Q: What does DFT-PBEsol give for Zn2Ni9Fe in #123?
A: The mean atomic volume is 10.8 Å3/atom.

Q: What does SevenNet-0 (machine-learned potential) give for YLaNa2S4 in #10?
A: The compression modulus is 42 GPa.